Calculated properties

Q: What does GGA-PBEsol give for AuCuGa2S4 (I-4)?
A: The hole effective mass mh* harmonically averaged over directions is 0.243 m_0, the Voigt–Reuss–Hill shear modulus is 26.23 GPa, the VRH Young's modulus is 71.31 GPa, the elastic constant C11 is 109.5 GPa and the elastic constant C12 is 72.40 GPa.

Q: What does r²SCAN give for ordered Mg0.25Hg0.25Cd0.5S (I-42m)?
A: The ordinary refractive index is 2.339 and the n (E ∥ c) is 2.348.

Task: estimate the r2SCAN+rVV10 result for a-C-H-B (33 at.% H and 11 at.% B, balance C, 2.242 g/cc) (remark: a learned potential made the glass; the glass is under strong stress).
Answer: harmonic cV at 100 K 0.151 J g⁻¹ K⁻¹, harmonic cV at 150 K 0.321 J g⁻¹ K⁻¹, harmonic cV at 200 K 0.515 J g⁻¹ K⁻¹, harmonic cV at 250 K 0.718 J g⁻¹ K⁻¹, harmonic cV at 300 K 0.921 J g⁻¹ K⁻¹ and harmonic cV at 400 K 1.30 J g⁻¹ K⁻¹

Q: What does r²SCAN give for ordered MgS0.25Se0.5Te0.25 (C222) (-0.8% uniaxial strain along [001])?
A: The volume per atom is 26.8 Å³/atom.

Task: estimate the r2SCAN+rVV10 result for C2H12N2O16S3U2 (P1).
Answer: hull distance 64 meV per atom, atomisation energy per atom 4.67 eV/atom, ρ 3.73 g/cm3 and formation energy E_f calculated with spin–orbit coupling (SOC) -1.434 eV/atom

Q: What does r2SCAN with HSE06 band edges give for a Ge-site vacancy in GeO6SrTe (P312) (in the growth that favours it most)?
A: The ΔEf(q = +2) with the Fermi energy at the VBM is 4.88 eV, the ΔEf(q = +1) with the Fermi energy at the VBM is 5.08 eV, the ΔEf(q = 0) with the Fermi energy at the VBM is 6.85 eV, the ΔEf(q = -1) with the Fermi energy at the VBM is 9.62 eV, the ΔEf(q = -2) with the Fermi energy at the VBM is 12.68 eV and the ΔEf(q = -3) with the Fermi energy at the VBM is 16.12 eV.

Task: estimate the r²SCAN result for Co4Rh3Ir2 (C2/m).
Answer: absolute local spin moment on Co including SOC 2.13 Bohr magnetons

Q: What does PBEsol+DMFT give for CuNiPd (110) (I4mm) (5.6 Å film)?
A: The maximum long-time d-shell magnetic moment in the paramagnetic phase is 0.885 Bohr magnetons and the largest equal-time local magnetic moment of any d shell is 1.040 Bohr magnetons.

Q: What does r²SCAN give for La3P4Rh7 (C2/m)?
A: The mean ε2 over 800–2500 nm (interband only, no Drude term) is 31.

Q: What does HSE06+D3(BJ) give for C6H10INO2 (P-1)?
A: The electron effective mass is 3.45 m_0.

Q: What does r²SCAN give for C2Hf3Rh2 (I4/mmm)?
A: The minimum matching area on 4H-SiC(0001) within 2% lattice mismatch is 172 Å² and the epitaxial strain on 4H-SiC(0001) at the optimal simple lattice match is 9.9 %.

Task: estimate the r2SCAN+rVV10 result for AsCl6Fr2Rb (Fm-3m).
Answer: electron effective mass for density of states calculations 1.8 m_0, effective conduction band density of states (300 K) 6.2e+19 cm⁻³, energy separation to the next conduction band 0.35 eV, effective hole mass 1.6 m_0, mh* (DOS) 3.6 m_0 and effective density of states for holes at T = 300 K 1.7e+20 cm⁻³

Q: What does r²SCAN give for LaY2Ru (Cmcm)?
A: The local magnetic moment on La is 0.03 Bohr magnetons and the local magnetic moment on Y is 0.03 Bohr magnetons.

Task: estimate the HSE result for AlPtTe (P21/c).
Answer: calculated Eg (direct) 1.08 eV

Task: estimate the r2SCAN+rVV10 result for Tl4Ce3YS8 (R-3m).
Answer: hull distance 4 meV per atom, atomisation energy per atom 4.90 eV/atom, ρ 5.97 g/cm3 and formation energy E_f calculated with spin–orbit coupling (SOC) -1.647 eV/atom

Q: What does HSE give for the (010) surface of IOF3 (P212121) (ending in F over F, I and O, from the bulk band edges)?
A: The surface electron affinity is 4.10 eV.

Task: estimate the r²SCAN result for CdCuMg2S4 (R3m).
Answer: lowest ω_opt(Γ) (< 0 if imaginary) -69.45 cm⁻¹

Q: What does GGA-PBEsol give for CaMgS2 (Cmcm)?
A: The volume per atom is 21.8 Å³/atom.

Task: estimate the r2SCAN+rVV10 result for C4H6ClCuN10 (P2/c).
Answer: electron effective mass 9.10 m_0

Task: estimate the r2SCAN+rVV10 with HSE06 band edges result for a Sb self-interstitial in wurtzite gallium antimonide (in the growth that favours it most).
Answer: energy of defect formation with the Fermi level at the gap centre 3.06 eV

Q: What does r2SCAN with HSE06 band edges give for O on N's site in BaSi7N10 (Pc) (site 2a at 0.22 0.16 0.34)?
A: The charge-state transition level (+/−) referenced to the VBM is 4.26 eV and the charge-state transition level (+/−) under the CBM is 1.01 eV.

Task: estimate the HSE result for AgMnO3 (Cmmm).
Answer: largest magnitude of the magnetisation integrated over one Mn-centred atomic sphere 2.68 Bohr magnetons, largest magnitude of the magnetisation integrated over one Ag-centred atomic sphere 0.43 Bohr magnetons and largest magnitude of the magnetisation integrated over one O-centred atomic sphere 0.35 Bohr magnetons

Q: What does r2SCAN+U+rVV10 give for BrCl3V (P21/m)?
A: The magnetization M is 0.00 μB per atom.

Task: estimate the LAK result for KNb2O6Sc (I-42m).
Answer: density of states N(E) averaged over approximately EF ± 0.2 eV 0.614 states/eV per atom